DFT results

| Formula | Space group | System | Theory | Remark | Result |
|---|---|---|---|---|---|
| Ru₄BaSi₄ | P4₂/n | - | r2SCAN | - | maximum ρλ over the transport axes 125 ×10⁻¹⁶ Ω m² |
| GaRu₂P | P4/mmm | - | rev-vdW-DF2 | without LO-TO splitting | highest phonon wavenumber at q = 0 (without LO–TO splitting) 383 cm^-1 |
| ordered BaTe₀.₅Se₀.₅ | P4/mmm | - | r2SCAN | - | r²SCAN energy gap without spin-orbit interaction 2.09 eV |
| F-43m ZnSe(110) on R-3c AlF3(10-14) | - | - | r²SCAN+rVV10 | - | work per unit area to separate the interface into two free surfaces 0.54 J/m^2; shortest interfacial contact distance 2.07 Å; interface dipole potential -1.46 eV |
| Zn4Se3S | P-43m | Ho on Zn's site | HSE06 | 4f levels left out | E(+1/0) - E_VBM 2.56 eV; E_CBM - E(+1/0) 0.02 eV |
| CaMg₃ | P6₃/mmc | - | HSE06 | - | V/N 27.3 Å3/atom |
| Sc4PdZn2Al | R-3m | - | r2SCAN | - | V/N 18.5 Å3/atom |
| InZn₂Ba₂ | Cmmm | - | r2SCAN | - | ε2 at 3 eV excluding the intraband (Drude) term 5.7; ε2 at 5 eV excluding the intraband (Drude) term 3.3 |